{"compound": "S₂Zr", "space_group": "P2₁/m", "method": "r²SCAN", "unit cell volume (6 atoms) [Å³]": 123.3, "volume per atom [Å³]": 20.55}
{"compound": "Li₃O₄Os", "space_group": "P2/c", "method": "r²SCAN", "cell volume (Z = 2) [Å³]": 144.3}
{"compound": "CSi", "space_group": "P4̄m2", "method": "r²SCAN", "conventional cell volume [Å³]": 84.48, "number of atoms in the cell": 8, "volume per atom [Å³]": 10.56}
{"compound": "BrCl₅Cs₂Tl₂", "space_group": "I4mm", "method": "GGA-PBEsol", "unit cell volume (20 atoms) [Å³]": 691.0}